Simulation summary

[DFT-PBEsol] WMn₂B₄ [Immm, orthorhombic]: resistivity ρ_a at T = 300 K = 11 μΩ·cm, ρ_b(300 K) = 10 μΩ·cm, c-axis resistivity at 300 K = 18 μΩ·cm
[DFT-r2SCAN] AlB2-type HoB₂: resistivity ρ_a at T = 300 K = 14 μΩ·cm, c-axis resistivity at 300 K = 15 μΩ·cm
[DFT-r2SCAN] TiNbP [Pnma, orthorhombic]: resistivity ρ_a at T = 300 K = 36 μΩ·cm, ρ_b(300 K) = 40 μΩ·cm, c-axis resistivity at 300 K = 31 μΩ·cm
[DFT-PBEsol] Co₂Al₃ [I4/mmm, tetragonal]: resistivity ρ_a at T = 300 K = 16 μΩ·cm, c-axis resistivity at 300 K = 84 μΩ·cm
[DFT-r2SCAN] Ca₃Pd₇Zn₂ [R3̄m, rhombohedral]: resistivity ρ_a at T = 300 K = 17 μΩ·cm, c-axis resistivity at 300 K = 18 μΩ·cm
[PBEsol+SOC] SrYPt₂As₂ [P6₃/mmc, hexagonal]: resistivity ρ_a at T = 300 K = 28 μΩ·cm, c-axis resistivity at 300 K = 180 μΩ·cm
[DFT-r2SCAN] BaGa₄ [I4/mmm, tetragonal]: resistivity ρ_a at T = 300 K = 18 μΩ·cm, c-axis resistivity at 300 K = 38 μΩ·cm
[DFT-r2SCAN] Er₃Cu₄Si₄ [Immm, orthorhombic]: resistivity ρ_a at T = 300 K = 13 μΩ·cm, ρ_b(300 K) = 22 μΩ·cm, c-axis resistivity at 300 K = 33 μΩ·cm
[DFT-r2SCAN] Zr2SbP [P63/mmc]: resistivity ρ_a at T = 300 K = 29 μΩ·cm, c-axis resistivity at 300 K = 32 μΩ·cm
[PBEsol+SOC] LaYPd4Sn2 [P-6m2]: resistivity ρ_a at T = 300 K = 18 μΩ·cm, c-axis resistivity at 300 K = 52 μΩ·cm
[DFT-r2SCAN] ScIr₂In [P4/mmm, tetragonal]: resistivity ρ_a at T = 300 K = 12 μΩ·cm, c-axis resistivity at 300 K = 8.1 μΩ·cm